First-principles data

Crystal, Space group, Method, Volume of the unit cell (Z = 4) [Å³]
Cs2AgBi, Cmcm, DFT (r2SCAN), 711.2